Computed values

| formula | symmetry | case | functional | remark | result | expt. |
|---|---|---|---|---|---|---|
| NbRuSb half-Heusler | - | Se<sub>Sb</sub> | r2SCAN with HSE06 band edges | further charges may be stable | transition level above valence band (+1/0) 1.01 eV; transition level below conduction band (+1/0) 0.00 eV | - |
| zincblende BeS | F-43m | - | HSE06+D3 | - | formation energy -1.2 eV/atom | formation enthalpy -56 kcal/mol (zincblende, 298.15 K, solution calorimetry) |